## Al<sub>5</sub>P<sub>4</sub>As (I-4m2)
PET-OMAD-S (machine-learned potential) results
lowest Γ-point phonon frequency excluding acoustic modes (imaginary reported as negative): 81.34 1/cm
mean linear expansion coefficient α at room temperature: 2.331 10⁻⁶/K
Gruneisen gamma at room temperature: 0.334
constant-pressure heat capacity at room temperature: 210.4 J/(mol K)
entropy at 298.15 K: 236.9 J/(mol K)

## Ba2Au17 (R-3m)
r²SCAN results
formation energy relative to the convex hull: 0.0 meV per atom
crystal binding energy relative to isolated atoms: 3.59 eV/atom
DOS at the Fermi level: 0.18 per eV per atom
band-structure Sommerfeld coefficient γ<sub>band</sub>: 8.2 mJ/(mol K²)
ρ: 15.52 g/cc
DFT+SOC formation energy: -0.309 eV/atom

## Mg24Zn4Ni3SnO32 (I4/mmm)
a learned potential, harmonic, at constant volume, without any electrons' part, on a structure that the potential relaxed and DFT didn't results
MLIP harmonic C<sub>V</sub>(298 K): 1222 J/(mol K)

## Lu3Pt (Pnma)
r²SCAN results
formation energy relative to the convex hull: 17 meV per atom
crystal binding energy relative to isolated atoms: 5.44 eV/atom
DOS at the Fermi level: 0.95 per eV per atom
band-structure Sommerfeld coefficient γ<sub>band</sub>: 8.92 mJ/(mol K²)
ρ: 11.83 g/cc
DFT+SOC formation energy: -0.771 eV/atom

## Ti<sub>3</sub>Ta<sub>2</sub>B<sub>6</sub> (Cmmm)
r²SCAN results
formation energy relative to the convex hull: 2 meV per atom
crystal binding energy relative to isolated atoms: 7.07 eV/atom
DOS at the Fermi level: 0.28 per eV per atom
band-structure Sommerfeld coefficient γ<sub>band</sub>: 7.3 mJ/(mol K²)
ρ: 8.41 g/cc
DFT+SOC formation energy: -0.965 eV/atom

## Rb<sub>2</sub>GeF<sub>6</sub> (P-3m1)
r²SCAN results
phonon contribution to the entropy (T = 50 K): 36.9 J/(mol K)
phonon contribution to the entropy (T = 100 K): 96.3 J/(mol K)
phonon contribution to the entropy (T = 200 K): 190.8 J/(mol K)
phonon contribution to the entropy (T = 298 K): 261.9 J/(mol K)
phonon contribution to the entropy (T = 600 K): 404.1 J/(mol K)
phonon contribution to the entropy (T = 1000 K): 515.7 J/(mol K)

## Rb<sub>2</sub>NbVO<sub>2</sub>I<sub>8</sub> (P-1)
PBEsol+DMFT results
Sommerfeld parameter γ: 38.16 mJ/(mol K²)

## MoCo<sub>5</sub> (Cmmm), under biaxial strain of +1.5% in the (100) plane
PBEsol+DMFT results
Sommerfeld parameter γ: 53.034 mJ/(mol K²)

## V<sub>2</sub>Tl (I4/mmm)
PBEsol+DMFT results
Sommerfeld parameter γ: 6.843 mJ/(mol K²)

## YNi<sub>5</sub>Al<sub>7</sub> (Imm2)
r²SCAN results
formation energy relative to the convex hull: 60 meV per atom
crystal binding energy relative to isolated atoms: 4.65 eV/atom
DOS at the Fermi level: 0.32 per eV per atom
band-structure Sommerfeld coefficient γ<sub>band</sub>: 9.9 mJ/(mol K²)
ρ: 5.30 g/cc

## Ni<sub>2</sub>HfSnO<sub>6</sub> (R3)
r²SCAN+U results
constant-volume heat capacity at 50 K: 23 J/(mol K)
constant-volume heat capacity at 100 K: 73 J/(mol K)
constant-volume heat capacity at 200 K: 152 J/(mol K)
constant-volume heat capacity at 298 K: 192 J/(mol K)
constant-volume heat capacity at 600 K: 232 J/(mol K)
constant-volume heat capacity at 1000 K: 243 J/(mol K)

## NiSi<sub>2</sub>P<sub>3</sub> (Imm2)
PBEsol+DMFT results
Sommerfeld parameter γ: 3.996 mJ/(mol K²)

## Sc<sub>3</sub>RhCo<sub>2</sub> (P4/mmm)
PBEsol+DMFT results
Sommerfeld parameter γ: 10.146 mJ/(mol K²)

## ScNb2O6 (P21/c), (001) surface, 5.7 Å film
PBEsol+DMFT results
Sommerfeld parameter γ: 6.939 mJ/(mol K²)

## CoMn(PO4)2 (P21/m)
r²SCAN+U results
constant-volume heat capacity at 50 K: 20 J/(mol K)
constant-volume heat capacity at 100 K: 71 J/(mol K)
constant-volume heat capacity at 200 K: 148 J/(mol K)
constant-volume heat capacity at 298 K: 194 J/(mol K)
constant-volume heat capacity at 600 K: 259 J/(mol K)
constant-volume heat capacity at 1000 K: 283 J/(mol K)

## LiSc<sub>2</sub>Ni (P4/mmm)
PBEsol+DMFT results
Sommerfeld parameter γ: 9.036 mJ/(mol K²)

## TaFeRu<sub>2</sub> (Fm-3m)
r²SCAN results
formation energy relative to the convex hull: 0.0 meV per atom
crystal binding energy relative to isolated atoms: 6.62 eV/atom
DOS at the Fermi level: 0.24 per eV per atom
band-structure Sommerfeld coefficient γ<sub>band</sub>: 2.28 mJ/(mol K²)
ρ: 12.54 g/cc
DFT+SOC formation energy: -0.316 eV/atom

## Sr<sub>5</sub>SnGe<sub>2</sub> (I4/mcm)
r²SCAN results
formation energy relative to the convex hull: 0.0 meV per atom
crystal binding energy relative to isolated atoms: 3.23 eV/atom
DOS at the Fermi level: 0.11 per eV per atom
band-structure Sommerfeld coefficient γ<sub>band</sub>: 2.08 mJ/(mol K²)
ρ: 4.23 g/cc
DFT+SOC formation energy: -0.733 eV/atom

## La2FePdGe4 (Amm2)
r²SCAN results
formation energy relative to the convex hull: 34 meV per atom
crystal binding energy relative to isolated atoms: 4.73 eV/atom
DOS at the Fermi level: 0.39 per eV per atom
band-structure Sommerfeld coefficient γ<sub>band</sub>: 7.36 mJ/(mol K²)
ρ: 7.32 g/cc

## amorphous Fe68Nb16Si16
r²SCAN results
remark: a learned potential made the glass; some cells are partly ordered
vibrational entropy at room temperature: 3.44 k_B per atom
zero-point energy (ZPE): 39.2 meV per atom

## Sr2CuAu4Sn3 (P-4m2)
r²SCAN results
formation energy relative to the convex hull: 30 meV per atom
crystal binding energy relative to isolated atoms: 3.62 eV/atom
DOS at the Fermi level: 0.33 per eV per atom
band-structure Sommerfeld coefficient γ<sub>band</sub>: 7.9 mJ/(mol K²)
ρ: 9.62 g/cc
DFT+SOC formation energy: -0.538 eV/atom

## amorphous Hf65Si35 oxynitride with 50% N
r²SCAN+rVV10 results
remark: a learned potential made the glass
vibrational entropy at room temperature: 2.12 k_B per atom
zero-point energy (ZPE): 82.0 meV per atom

## LaPdAuSn<sub>2</sub> (P2<sub>1</sub>/m)
r²SCAN results
formation energy relative to the convex hull: 0.0 meV per atom
crystal binding energy relative to isolated atoms: 4.39 eV/atom
DOS at the Fermi level: 0.37 per eV per atom
band-structure Sommerfeld coefficient γ<sub>band</sub>: 4.35 mJ/(mol K²)
ρ: 9.63 g/cc
DFT+SOC formation energy: -0.795 eV/atom

## TiIrGe (Pnma), element: Ir
a learned potential, harmonic, at constant volume, without any electrons' part, on a structure that the potential relaxed and DFT didn't results
MLIP harmonic C<sub>V</sub>(298 K): 69.6 J/(mol K)